DFT results

## fergusonite LuNbO4 (space group C2/c), Ni on Nb's site
r2SCAN with HSE06 band edges results
remark: further charges may be stable
transition level above valence band (-1/-2): 1.83 eV
transition level below conduction band (-1/-2): 3.40 eV
transition level above valence band (-2/-3): 3.20 eV
transition level below conduction band (-2/-3): 2.03 eV

## Cd<sub>3</sub>Te<sub>2</sub>Se (space group Cc, #9), fluorine at the tellurium position (FTe), Wyckoff position 4a (0.38, 0.25, 0.64)
r2SCAN+rVV10 with HSE06 band edges results
transition level above valence band (+1/-1): 1.24 eV
transition level below conduction band (+1/-1): 0.23 eV